First-principles data

* CaPd4Bi12 (Im-3): r2SCAN+rVV10 elastic constant (C11) 112 GPa, elastic constant (C12) 50.2 GPa, elastic constant (C44) 11.4 GPa
* In1 O6 Rh1 Te1 (P$\bar{3}$1c): r²SCAN field gradient Vzz (Te) 4.92 ×10²¹ V/m², field gradient's asymmetry (Te) 0.00, field gradient Vzz (O) -13.3 ×10²¹ V/m², field gradient's asymmetry (O) 0.44, quadrupole coupling size (O) 8.23 MHz, highest NQR line (O) 2.38 MHz
* In4 Li1 Ni1 (I4/mcm): r2SCAN+rVV10 shear modulus 27 GPa, Young's modulus 71 GPa
* Br1 N1 O3 (P2$_1$2$_1$2$_1$): r2SCAN+rVV10 elastic constant (C11) 14.0 GPa, elastic constant (C12) 14.0 GPa, elastic constant (C13) 8.4 GPa, elastic constant (C22) 18.2 GPa, elastic constant (C23) 1.9 GPa, elastic constant (C33) 70.1 GPa